DFT results

| Compound | Symmetry | Theory | Remark | Total magnetic moment per formula unit [μB] |
|---|---|---|---|---|
| PtNi2 | No. 139 | r2SCAN meta-GGA | - | 1.93 |
| BaLaThSc2Si2S | P4/nmm | r2SCAN meta-GGA | the magnetic order is undecided | 0.00 |
| AcScO3 | Pnma | r2SCAN meta-GGA | - | 0.00 |
| NaFeO3 | No. 70 | r2SCAN+U | - | 0.00 |
| Mo4Fe | I4/m | DFT (PBEsol) | another spin order may be lower | 2.25 |
| W3ReSe8 | No. 187 | DFT-LDA | - | 0.00 |
| BaIr2O5 | No. 74 | r2SCANh | - | 0.75 |
| Zr2MoRh | No. 225 | r2SCAN+rVV10 | - | 0.00 |
| Ni2Pd2Cu | Cmcm | HSE06 hybrid DFT | doubtful: the cell isn't fully relaxed; another spin order may be lower | 2.00 |
| Na2CeSnSe4 | No. 10 | r2SCAN+rVV10 | - | 0.76 |
| Rh2InP | Pmmn | r2SCAN meta-GGA | - | 0.00 |
| CrAgIn8 | No. 63 | r2SCAN meta-GGA | - | 0.00 |
| Li5NiOF5 | No. 123 | PBE+U | - | 0.00 |
| KMo5Se2S8 | No. 2 | revTPSS | - | 0.00 |
| CaSn2 | No. 63 | r2SCAN meta-GGA | - | 0.00 |
| NaCrHfTe4 | Cm | DFT (PBEsol) | other calculations of this phase find no net moment | 2.99 |
| AuCu3-type PuPd3 | Pm-3m | r2SCAN meta-GGA | - | 0.00 |
| V2Mo4TlO17 | No. 164 | r2SCAN meta-GGA | - | 0.19 |
| YIr2 | P63/mmc | r2SCAN meta-GGA | - | 0.00 |
| BaFe2Se4 | No. 87 | r2SCAN+rVV10 | - | 0.00 |
| AgAuInGaO4 | No. 11 | HSE06 hybrid DFT | - | 0.00 |
| MnGe4Te5 | No. 79 | DFT-LDA | not the ground state | 5.0 |
| disodium trititanate | No. 11 | r2SCAN meta-GGA | - | 0.00 |
| YGaMoO6 | P21/c | r2SCAN meta-GGA | - | 0.00 |
| KSc3Zr2Os2Ir2Au2 | P4/mmm | DFT (PBEsol) | - | 0.00 |
| Ag2Nb3AsS6 | Amm2 | r2SCAN meta-GGA | - | 0.00 |
| KSrSb2O6 | No. 225 | r2SCAN meta-GGA | - | 0.00 |
| CdCl2-type zinc(II) bromide | - | r2SCAN meta-GGA | - | 0.00 |
| Hf3TiN | No. 12 | r2SCAN meta-GGA | - | 0.00 |
| HP-bismuth sesquioxide | - | r2SCANh | - | 0.00 |
| MnSnSe4 | No. 12 | r2SCAN+rVV10 | - | 2.97 |
| SmCu3ScTc3O12 | No. 148 | r2SCAN+U+rVV10 | 4f moments left out | 6.0 |